DFT results

compound & symmetry & method & m$_{e}$* [m_e] \\
\hline
Ba$_{2}$GeF$_{8}$ & C2/m, no. 12 & r²SCAN & 0.65 \\